DFT results

orthorhombic CrMn₆Al₅ [Cmmm] by DFT-r2SCAN -> unit cell volume (24 atoms) 328.1 Å³
hexagonal DyH₃O₃ [P6₃/m] by MACE-MPA-0 (machine-learned potential) -> unit cell volume 123.8 Å³, number of formula units Z 2
tetragonal ordered K₀.₅Na₀.₅Cl [P4/mmm] by DFT-PBE -> unit cell volume (4 atoms) 113.2 Å³
hexagonal Au₃Ni₂In [P6̄m2] by PET-OMat-S (machine-learned potential) -> cell volume 98.07 Å³, number of formula units Z 1
tetragonal digallium pentatelluride (Ga₂Te₅) [I4/m] by PET-OMat-S (machine-learned potential) -> volume of the unit cell 475.4 Å³, number of formula units Z 2
face-centered cubic elemental barium by DFT-PBEsol -> conventional cell volume (4 atoms) 235.6 Å³
tetragonal Y₃O₄Cl [P4/mmm] by DFT-PBEsol -> unit-cell volume 130.7 Å³, number of atoms in the cell 8
Nb2Ni [P4/nmm] by optPBE-vdW -> cell volume 95.05 Å³, number of formula units Z 2, volume per atom 15.84 Å³
tetragonal Na₄Ag₂O [I4/mmm] by DFT-r2SCAN -> volume of the unit cell (14 atoms) 251.3 Å³
cubic platinum disulphide (PtS₂) [Fd3̄m] by DFT-r2SCAN -> unit-cell volume (Z = 16) 999.9 Å³
cubic AgSe₃ [Im3̄m] by MACE-MPA-0 (machine-learned potential) -> conventional cell volume 174.8 Å³, number of formula units Z 2
tetragonal ordered Mg₀.₂₅Cd₀.₂₅Zn₀.₅Se [I4̄2m] by CAM-B3LYP -> unit-cell volume (16 atoms) 405.0 Å³
tetragonal ordered InSb₀.₅P₀.₅ [P4̄m2] by DFT-PBEsol -> cell volume V 119.1 Å³, number of atoms in the cell 4, volume per atom 29.77 Å³
tetragonal manganese distannide (MnSn₂) [I4/mcm] by B3LYP -> unit-cell volume 295.1 Å³, number of formula units Z 4
tetragonal silver antimony disulfide (AgSbS₂) [P4mm] by MS2 -> unit cell volume 87.04 Å³, number of atoms in the cell 4
trigonal PbSi₅C₅Sn [P3m1] by DFT-PBEsol -> volume of the conventional unit cell (Z = 1) 166.2 Å³
BaSr2Y2Cu2PtO10 [Cm] by r²SCAN+U+rVV10 -> cell volume (36 atoms) 489.2 Å³
monoclinic Sc₃Te₂S₂ [C2/m] by DFT (LDA) -> unit cell volume 308.7 Å³, number of atoms in the cell 14
orthorhombic ZrV₂O₄ [Imma] by MACE-MPA-0 (machine-learned potential) -> unit cell volume 310.6 Å³, number of formula units Z 4
monoclinic NiSn [C2/m] by DFT-r2SCAN -> conventional cell volume 261.9 Å³, number of atoms in the cell 16
orthorhombic Si₇Ge₃Sn₄ [Imm2] by GFN1-xTB (tight binding) -> unit-cell volume 705.3 Å³, number of formula units Z 2
La2Ga7Al [P-4m2] by DFT-r2SCAN -> volume of the conventional unit cell 204.2 Å³, number of formula units Z 1
Zr6Pd2Pt [I4/mcm] by DFT-r2SCAN -> volume of the conventional unit cell (36 atoms) 727.2 Å³
orthorhombic YTiNO₂ [I2₁2₁2₁] by DFT-PBEsol -> cell volume (Z = 4) 226.4 Å³